Computed values

HSE06 predicts that Cs2Ca2US6 (C2/m) has a calculated minimum direct energy gap of 2.52 eV, a bandgap calculated with spin–orbit coupling (SOC) of 2.32 eV and a calculated spin-orbit-corrected direct band-gap energy of 2.34 eV.
HSE06 predicts that cubic Rb₂KAlF₆ (#225) has a calculated minimum direct energy gap of 8.91 eV.
PBE0 predicts that tetragonal Ca₂AlO₃Cl (#129) has a calculated minimum direct energy gap of 7.36 eV, a density ρ of 3.17 g/cm3 and an E_hull (compound itself excluded from the hull) of 23 meV/atom.
HSE06 predicts that monoclinic BaCu₂S₂ (#14) has a calculated minimum direct energy gap of 2.19 eV. Experimentally, BaCu2S2 (α, Pnma) has a band gap of 2.3 eV.
HSE06 gives tetragonal Ca₂Zn₃SeS₄ (#119) a calculated minimum direct energy gap of 3.14 eV, a density ρ of 3.28 g/cm3 and an E_hull (compound itself excluded from the hull) of 186 meV/atom.
HSE06 predicts that cubic LiTaCoGa (#216) has a calculated minimum direct energy gap of 2.01 eV, a bandgap calculated with spin–orbit coupling (SOC) of 1.43 eV and a calculated spin-orbit-corrected direct band-gap energy of 1.86 eV.
HSE06 predicts that rhombohedral Cs₂CeMg₃Cl₁₂ (#166) has a calculated minimum direct energy gap of 2.25 eV and a bandgap calculated with spin–orbit coupling (SOC) of 2.17 eV.
HSE06 gives orthorhombic CaCuF₄ (#36) a calculated minimum direct energy gap of 4.81 eV.
HSE06 predicts that monoclinic K₂Si₂O₅ (#9) has a calculated minimum direct energy gap of 6.17 eV and a bandgap calculated with spin–orbit coupling (SOC) of 6.17 eV.
HSE06 predicts that monoclinic RbV₅S₈ (#8) has a calculated minimum direct energy gap of 1.47 eV.
HSE06 predicts that tetragonal Ag₂ScInTe₄ (#121) has a calculated minimum direct energy gap of 1.59 eV.
r2SCAN predicts that monoclinic Lu₂Sc₄WN₈ (#8) has a calculated minimum direct energy gap of 0.77 eV.
HSE06 predicts that rhombohedral CaAc₂AgAs₃ (#160) has a calculated minimum direct energy gap of 1.54 eV.
r²SCAN+U predicts that monoclinic Fr₂Np₂O₇ (#12) has a calculated minimum direct energy gap of 1.76 eV and a bandgap calculated with spin–orbit coupling (SOC) of 1.21 eV.
HSE06 gives TlTa3O8F2 (Cmmm) a calculated minimum direct energy gap of 1.96 eV, a density ρ of 7.83 g/cm3 and an E_hull (compound itself excluded from the hull) of 155 meV/atom.
HSE06 gives orthorhombic Cu₂CdSiTe₂S₂ (#42) a calculated minimum direct energy gap of 1.26 eV and a bandgap calculated with spin–orbit coupling (SOC) of 1.14 eV.
HSE06 gives cubic Sr₄Ta₆O₁₉ (#197) a calculated minimum direct energy gap of 3.81 eV and a bandgap calculated with spin–orbit coupling (SOC) of 3.80 eV.